NiMo$_{3}$S$_{4}$ (space group P-1); r²SCAN; magnetization M: 0.00 Bohr magnetons per atom
MnI2 (space group P-3m1); r2SCANh (remark: in its own antiferromagnetic order); magnetization M: 0.00 Bohr magnetons per atom
MgZn2-type ScOs$_{2}$; PBE0; magnetization M: 0.24 Bohr magnetons per atom
Pd$_{2}$AuCd$_{8}$ (space group Immm); r²SCAN; magnetization M: 0.00 Bohr magnetons per atom
Mn24Si8O32BrF15 (space group P1); r2SCAN+U; magnetization M: 0.00 Bohr magnetons per atom
VRuFe4 (space group F-43m); TM (remark: doubtful); magnetization M: 1.09 Bohr magnetons per atom
CrGaF$_{6}$ (space group R-3); HSE; magnetization M: 0.38 Bohr magnetons per atom
Mn$_{2}$HfTeO$_{8}$ (space group Cmmm), moments aligned ferromagnetically; HSE; magnetization M: 0.50 Bohr magnetons per atom
Ba$_{2}$UMnS$_{6}$ (space group Fm-3m); SOGGA; magnetization M: 0.50 Bohr magnetons per atom
Sc$_{2}$MgMn (space group P4/mmm); r²SCAN; magnetization M: 0.70 Bohr magnetons per atom
CaMn$_{3}$O$_{5}$ (space group P2$_{1}$/m); r2SCAN+U; magnetization M: 0.00 Bohr magnetons per atom
Cs$_{4}$Cu$_{21}$Au$_{15}$ (space group P-3m1); r2SCAN+rVV10; magnetization M: 0.00 Bohr magnetons per atom
Be$_{2}$SnGeP$_{4}$ (space group I-4); r²SCAN; magnetization M: 0.00 Bohr magnetons per atom
RbPt$_{2}$S$_{3}$ (space group R-3m); HSE; magnetization M: 0.00 Bohr magnetons per atom
NaZnFeO$_{3}$ (space group Cc); r²SCAN; magnetization M: 0.00 Bohr magnetons per atom
chalcopyrite-type BeSiP$_{2}$; HSE06+D3; magnetization M: 0.00 Bohr magnetons per atom